First-principles data

NaSbO3 in Pm-3m, (211) surface; DFT-r2SCAN; surface energy σ 1.22 J/m²
Ca3Pd2As4 in No. 12, (1 1 0) surface plane, 8.1 Å slab; DFT (LDA) (remark: doubtful: it includes the strain energy of another functional's geometry); surface energy σ 0.92 J/m²
CuInSiS4 in No. 82, (1 0 0) surface plane; DFT-r2SCAN (remark: may be polar); surface energy σ 0.84 J/m²
PbBi7O8Cl8 in P4mm, (001) surface; r²SCAN+rVV10; surface energy σ 0.20 J/m²
ordered ScMg0.5Zn1.5 in No. 164, (10-14) surface plane; DFT-r2SCAN; surface energy σ 1.34 J/m²
Pb3SnS3Se in No. 160, (11-20) surface plane, 8.4 Å slab; DFT-r2SCAN; surface energy σ 0.21 J/m²
ordered Mg1.5Zn0.5Au in No. 164, (0001) surface plane; DFT-r2SCAN; surface energy σ 0.87 J/m²
V3W in Fm-3m, (110) surface, 8.5 Å film; r²SCAN+SOC (remark: doubtful: it includes the strain energy of another functional's geometry); surface energy σ 2.84 J/m²